{"compound": "CaIn2Pd5", "space_group": "Immm, #71", "method": "r2SCAN", "conventional cell volume (Z = 2) [Å³]": 303.5}
{"compound": "Eu3P2S8", "space_group": "R-3c", "method": "r2SCAN+rVV10", "conventional cell volume (hexagonal axes) [Å³]": 1920, "number of atoms in the cell": 78}
{"compound": "cubic SrSnO3", "space_group": "Pm-3m", "method": "revTPSS", "volume of the conventional unit cell (Z = 1) [Å³]": 68.71}
{"compound": "As2CuY", "space_group": "P4/nmm, #129", "method": "r2SCAN", "conventional cell volume (Z = 2) [Å³]": 149.9, "volume per atom [Å³]": 18.74}
{"compound": "HfO4Zr", "space_group": "Pc, #7", "method": "r2SCAN", "conventional cell volume [Å³]": 139.2, "number of atoms in the cell": 12}
{"compound": "Cd2S3Sn4Te3", "space_group": "Amm2, #38", "method": "HSE06", "volume of the unit cell [Å³]": 660.4, "number of formula units Z": 2, "volume per atom [Å³]": 27.51}
{"compound": "Al4AsGaSb4", "space_group": "Imm2, #44", "method": "PET-MAD-S 1.6 (machine-learned potential)", "conventional cell volume [Å³]": 560.2, "number of formula units Z": 2, "volume per atom [Å³]": 28.01}
{"compound": "Pt3Tm", "space_group": "Pm-3m, #221", "method": "MS2", "unit cell volume (4 atoms) [Å³]": 65.00, "volume per atom [Å³]": 16.25}
{"compound": "Co3GeSi2Zr3", "space_group": "P-62m, #189", "method": "PBE", "unit cell volume (9 atoms) [Å³]": 136.0}
{"compound": "potassium red bronze (KMo3O9)", "method": "LDA", "unit cell volume (Z = 4) [Å³]": 664.0}
{"compound": "LiPd3Si2", "space_group": "Imm2, #44", "method": "r2SCAN", "unit-cell volume (Z = 4) [Å³]": 377.0, "volume per atom [Å³]": 15.71}
{"compound": "MoSi2-type PdTi2", "method": "MACE-MPA-0 (machine-learned potential)", "unit cell volume [Å³]": 95.96, "number of atoms in the cell": 6}
{"compound": "Al9Co2Sr", "space_group": "Cmc2_1, #36", "method": "r2SCAN", "volume of the unit cell [Å³]": 804.0, "number of formula units Z": 4}
{"compound": "PPtSiZr", "space_group": "P4/nmm, #129", "method": "MACE-MPA-0 (machine-learned potential)", "unit cell volume [Å³]": 130.2, "number of atoms in the cell": 8}
{"compound": "Bi4STe5", "space_group": "Cm, #8", "method": "r2SCAN+D3(BJ)", "volume of the conventional unit cell [Å³]": 672.7, "number of formula units Z": 2}
{"compound": "CdHg3SeTe4Zn", "space_group": "Cm, #8", "method": "PET-MAD-S 1.6 (machine-learned potential)", "volume of the unit cell [Å³]": 654.0, "number of atoms in the cell": 20}
{"compound": "Co3GePtSi3", "space_group": "R3, #146", "method": "r2SCAN+rVV10", "unit cell volume (hexagonal axes, Z = 3) [Å³]": 281.7}
{"compound": "InS", "space_group": "P6_3mc, #186", "method": "PBEsol", "unit cell volume (4 atoms) [Å³]": 106.7, "volume per atom [Å³]": 26.67}
{"compound": "BaN5Pa2Ti", "space_group": "Immm, #71", "method": "HSE06", "unit cell volume (18 atoms) [Å³]": 259.4}
{"compound": "BaRh", "space_group": "P6_3/mmc, #194", "method": "r2SCAN+rVV10", "cell volume (4 atoms) [Å³]": 117.3}
{"compound": "B4LaW", "space_group": "Pbam, #55", "method": "r2SCAN", "unit cell volume [Å³]": 278.2, "number of formula units Z": 4, "volume per atom [Å³]": 11.59}
{"compound": "Br5ClKV", "space_group": "Imm2, #44", "method": "r2SCAN", "unit cell volume (16 atoms) [Å³]": 514.6}
{"compound": "Ag6ScZr", "space_group": "P-6m2, #187", "method": "PBEsol", "unit cell volume (8 atoms) [Å³]": 143.2}
{"compound": "BaO9Sr2Ta3", "space_group": "Cmmm, #65", "method": "PBE", "cell volume V (30 atoms) [Å³]": 408.3}
{"compound": "Ba2CdPd6", "space_group": "R-3m, #166", "method": "r2SCAN", "volume of the conventional unit cell (hexagonal axes, Z = 6) [Å³]": 1118}
{"compound": "NbMnGa", "space_group": "Imma", "method": "r2SCAN", "unit cell volume [Å³]": 181.8, "number of atoms in the cell": 12, "volume per atom [Å³]": 15.15}
{"compound": "LN-type O3TiZn", "method": "r2SCAN", "unit cell volume (hexagonal axes, Z = 6) [Å³]": 308.9}
{"compound": "BaO4W", "space_group": "I4_1/amd, #141", "method": "PBEsol", "volume of the conventional unit cell [Å³]": 454.8, "number of atoms in the cell": 24}
{"compound": "CGeNbSn", "space_group": "P3m1, #156", "method": "MACE-MPA-0 (machine-learned potential)", "unit cell volume [Å³]": 74.05, "number of formula units Z": 1}
{"compound": "CuRuTi2", "space_group": "P4/mmm, #123", "method": "PBEsol", "cell volume [Å³]": 56.16, "number of atoms in the cell": 4}
{"compound": "GaSSb3Se3Te2", "space_group": "Cm, #8", "method": "r2SCAN+D3(BJ)", "cell volume V [Å³]": 566.1, "number of formula units Z": 2, "volume per atom [Å³]": 28.31}
{"compound": "Al10Ba10InSn", "space_group": "Pmm2, #25", "method": "PBEsol", "cell volume [Å³]": 686.1, "number of formula units Z": 1}